Computed values

glassy Hf₁₈.₁₈Si₁₈.₁₈N₁₈.₁₈O₄₅.₄₅ (at.%) / r²SCAN+rVV10 (remark: a learned potential made the glass; this method failed its lab check; its conductivities tend to be low) / Allen-Feldman thermal conductivity (100 K) 0.314 W/(m K) / Allen-Feldman thermal conductivity (150 K) 0.434 W/(m K) / Allen-Feldman thermal conductivity (200 K) 0.526 W/(m K) / Allen-Feldman thermal conductivity (250 K) 0.597 W/(m K) / Allen-Feldman thermal conductivity (400 K) 0.728 W/(m K) / Allen-Feldman thermal conductivity (500 K) 0.775 W/(m K)